1. CaHgCd2Se4 [I-42m]: HSE06 calculated minimum direct energy gap 1.84 eV
2. PdCu$_2$Ag [P4/mmm, No. 123]: r2SCAN absolute value of the nuclear quadrupole coupling constant of copper 11.0 MHz, highest ν$_{NQR}$(Cu) 5.56 MHz, V$_{zz}$(Ag) 4.78 ×10²¹ V/m², electric field gradient asymmetry η at the silver nucleus 0.00
3. Mg$_4$Ir [I4/m, No. 87]: r2SCAN plasma energy 4.86 eV, r.m.s. Fermi speed 6.82 ×10⁵ m/s, resistivity–mean free path product (ρλ) 15.0 ×10⁻¹⁶ Ω m², lowest free-carrier plasma energy 4.67 eV, maximum Drude plasma frequency 5.21 eV, ρλ along the most favorable axis 13.5 ×10⁻¹⁶ Ω m²
4. InGaAs (56.25% In)/Al$_{0.4375}$Ga$_{0.5625}$P$_{0.1875}$Sb$_{0.8125}$ heterostructure on a (001) InP substrate: HSE06+SOC conduction band offset (Al$_{0.4375}$Ga$_{0.5625}$P$_{0.1875}$Sb$_{0.8125}$ relative to In$_{0.5625}$Ga$_{0.4375}$As) 0.991 eV, valence band offset (In$_{0.5625}$Ga$_{0.4375}$As relative to Al$_{0.4375}$Ga$_{0.5625}$P$_{0.1875}$Sb$_{0.8125}$) -0.438 eV, calculated bandgap of In$_{0.5625}$Ga$_{0.4375}$As 0.601 eV, calculated bandgap of Al$_{0.4375}$Ga$_{0.5625}$P$_{0.1875}$Sb$_{0.8125}$ 1.15 eV
5. Sr2Zn4Sn3Ge [P-4m2]: r2SCAN imaginary dielectric function ε$_2$ (interband only) at 0.5 eV 39, imaginary dielectric function ε$_2$ (interband only) at 0.75 eV 19, imaginary dielectric function ε$_2$ (interband only) at 1 eV 12, imaginary dielectric function ε$_2$ (interband only) at 1.25 eV 8.8, imaginary dielectric function ε$_2$ (interband only) at 1.5 eV 10, imaginary dielectric function ε$_2$ (interband only) at 2 eV 25
6. Sn2CuIn [P4/mmm]: MACE-MPA-0 (machine-learned potential) VRH shear modulus G 5.78 GPa, VRH-averaged elastic modulus E 16.74 GPa, c$_{11}$ 58.29 GPa, c$_{12}$ 53.77 GPa, c$_{13}$ 50.55 GPa, c$_{33}$ 60.87 GPa
7. TaW$_2$MoP$_4$(11$\bar{2}$0) slab [P$\bar{6}$m2, No. 187], t$_{film}$ = 6.5 Å: r2SCAN surface energy per unit area 2.54 J/m²
8. Na$_3$ScBr$_6$ [P$\bar{3}$1c, No. 163], evaluated at temperature T = 300 K: r2SCAN+rVV10 intragrain lattice thermal conductivity along a for a grain size of 100 nm 0.43 W m-1 K-1, b-axis lattice thermal conductivity of a single 100 nm grain 0.43 W m-1 K-1, intragranular κ$_{lat}$ along the c axis (grain size 100 nm) 0.55 W m-1 K-1
9. Y2Ni2Pt5Ga [P4/mbm]: r2SCAN product of resistivity and electron mean free path along the least favourable axis 21.8 ×10⁻¹⁶ Ω m², spin polarization of the current 1 %
10. BaGeSb [P$\bar{6}$m2, No. 187]: r2SCAN+rVV10 reflectance (λ = 450 nm) 49 %, reflectance (λ = 550 nm) 39 %, reflectance (λ = 633 nm) 35 %, reflectance (λ = 650 nm) 34 %
11. RuSbAs [Pmn2$_1$, No. 31]: r2SCAN shifted to the HSE06 gap calculated offset of the absorption onset above the band gap 0.55 eV, direct absorption onset at α = 10 μm⁻¹ 1.44 eV, optical absorption coefficient for vertical transitions at a wavelength of 589 nm 23 per μm, maximum theoretical PV efficiency for a 0.5-micrometer-thick absorber (direct absorption only) 14.1 %
12. amorphous iron-chromium-cobalt-boron (71 at.% Fe, 10 at.% Cr, 5 at.% Co and 14 at.% B): r2SCAN (remark: a learned potential made the glass; this method failed its lab check) vibrational thermal conductivity at room temperature 0.94 W m-1 K-1